compound & space group & method & phonon cutoff frequency [cm^-1] & zone-center wavenumber νLO of the highest longitudinal mode [cm^-1] & average phonon frequency [cm^-1] & Debye temperature from the mean phonon frequency [K] & largest frequency gap in the phonon band structure [cm^-1] & ZPE [meV/atom] \\
\hline
CdSmCsSe3 & No. 63 & r2SCAN+rVV10 & 216 & 216 & 110 & 211 & 0 & 20.4 \\